Computed values

| Formula | Symmetry | Method | Result |
|---|---|---|---|
| Hf(CO3)2 | P21/c | r2SCAN+rVV10 | cell volume 440.3 Å³; number of formula units Z 4 |
| Cu2InGaSe2S2 | Fmm2 | SevenNet-l3i5 (machine-learned potential) | volume of the unit cell 707.4 Å³; number of formula units Z 4 |
| Hf3TiPt6 | Amm2 | PBEsol | unit cell volume 335.4 Å³; number of formula units Z 2 |
| chalcostibite CuSbS2 | Pnma | HSE06+D3(BJ) | volume of the conventional unit cell (16 atoms) 315.1 Å³; volume per atom 19.69 Å³ |
| Th3As | Pbcm | r²SCAN | cell volume (16 atoms) 490.2 Å³ |
| Ru4AlGa3 | Im-3m | PET-OMAD-S (machine-learned potential) | unit cell volume 212.5 Å³; number of atoms in the cell 16; volume per atom 13.28 Å³ |
| ZnGa3 | Cmmm | r²SCAN | cell volume (Z = 2) 135.2 Å³ |
| Sr2ZrPd3As4 | P-4m2 | r²SCAN | volume of the unit cell 210.3 Å³; number of atoms in the cell 10; volume per atom 21.03 Å³ |
| IrAsP | P21/c | r²SCAN | cell volume (Z = 4) 197.5 Å³; volume per atom 16.46 Å³ |
| Ca2Au6Zn9 | P6/mmm | r²SCAN | volume of the unit cell (17 atoms) 324.5 Å³ |
| YAu2Si2 | I4/mmm | PET-OMat-S (machine-learned potential) | unit cell volume 186.7 Å³; number of atoms in the cell 10 |
| RuCo4Ni3 | Pmm2 | PBEsol | volume of the unit cell 86.00 Å³; number of atoms in the cell 8; volume per atom 10.75 Å³ |
| InGa5Sb3As3 | P3m1 | PET-MAD-S 1.6 (machine-learned potential) | unit-cell volume (Z = 1) 321.6 Å³ |
| Pb2HfSnO6 | Fm-3m | PBEsol | cell volume V (Z = 4) 548.8 Å³; volume per atom 13.72 Å³ |
| CuZn | Fd-3m | LDA | unit cell volume (16 atoms) 189.2 Å³ |
| Pd6Ag5Te | Immm | r²SCAN | unit cell volume (Z = 2) 396.2 Å³ |
| TlY(BO3)2 | R-3 | HSE06 | volume of the conventional unit cell (hexagonal axes) 349.5 Å³; number of atoms in the cell 30; volume per atom 11.65 Å³ |
| Rb2AgCl4 | P4/mmm | r2SCAN+rVV10 | unit cell volume (Z = 1) 226.3 Å³ |
| LaYCo6Sn4 | P6/mmm | PET-OMat-S (machine-learned potential) | volume of the unit cell (Z = 1) 214.3 Å³ |
| PdNi2Au3Sn6 | P-3m1 | PBEsol | unit cell volume 237.5 Å³; number of atoms in the cell 12 |
| Ta2Fe3Ga | P63/mmc | r²SCAN | unit-cell volume (12 atoms) 163.6 Å³ |
| NbPdS2 | P-6m2 | AM05 | unit cell volume (Z = 1) 69.11 Å³; volume per atom 17.28 Å³ |
| wurtzite GaN | - | GFN1-xTB (tight binding) | cell volume V 51.84 Å³; number of atoms in the cell 4 |
| Ga2AlAsSe3 | Cm | r²SCAN | volume of the unit cell (Z = 2) 344.0 Å³; volume per atom 24.57 Å³ |